DFT results

r²SCAN+rVV10 run on monoclinic Rb2HfBr4F2 (No. 12) finished: quadrupole coupling size (Hf) = 3899 MHz, highest NQR line (Hf) = 835 MHz, field gradient Vzz (Br) = 15.9 ×10²¹ V/m², field gradient's asymmetry (Br) = 0.48, quadrupole coupling size (Br) = 118 MHz, highest NQR line (Br) = 61.4 MHz
r²SCAN run on monoclinic Sr2AmTaO6 (No. 14) finished: quadrupole coupling size (Ta) = 329 MHz, highest NQR line (Ta) = 67.0 MHz
r²SCAN run on orthorhombic HoCoGe (No. 62) finished: quadrupole coupling size (Ge) = 15.5 MHz, highest NQR line (Ge) = 2.47 MHz
r²SCAN+U run on orthorhombic PbCuVO4(OH) (No. 62) finished: quadrupole coupling size (H) = 0.227 MHz, highest NQR line (H) = 0.171 MHz
r²SCAN+rVV10 run on triclinic MgS2O6·6H2O (No. 2) finished: quadrupole coupling size (S) = 1.08 MHz, highest NQR line (S) = 0.554 MHz
r²SCAN run on beta-Ba3Y(BO3)3 finished: quadrupole coupling size (B) = 2.60 MHz, highest NQR line (B) = 1.31 MHz
r²SCAN run on CuReO3F2 (P21/m) finished: quadrupole coupling size (Re) = 682 MHz, highest NQR line (Re) = 193 MHz, field gradient Vzz (F) = 9.58 ×10²¹ V/m², field gradient's asymmetry (F) = 0.64
r²SCAN+rVV10 run on tetragonal Rb2CaI2Br2 (No. 139) finished: quadrupole coupling size (Ca) = 0.589 MHz, highest NQR line (Ca) = 0.126 MHz, field gradient Vzz (I) = 5.63 ×10²¹ V/m², field gradient's asymmetry (I) = 0.00, quadrupole coupling size (I) = 93.7 MHz, highest NQR line (I) = 28.1 MHz
r²SCAN run on hexagonal Zr5AlSb3 (No. 193) finished: quadrupole coupling size (Sb) = 84.3 MHz, highest NQR line (Sb) = 24.7 MHz
r²SCAN run on alpha-quartz GeO2 (P3121) finished: quadrupole coupling size (O) = 7.66 MHz, highest NQR line (O) = 2.17 MHz
r²SCAN run on Li4Cu2GaGe (P-4m2) finished: quadrupole coupling size (Ga) = 5.54 MHz, highest NQR line (Ga) = 2.77 MHz, field gradient Vzz (Ge) = 2.31 ×10²¹ V/m², field gradient's asymmetry (Ge) = 0.00, quadrupole coupling size (Ge) = 11.0 MHz, highest NQR line (Ge) = 1.83 MHz
r²SCAN+rVV10 run on triclinic C24H34Cl4N2O4Ti (No. 2) finished: quadrupole coupling size (Ti) = 43.0 MHz, highest NQR line (Ti) = 9.17 MHz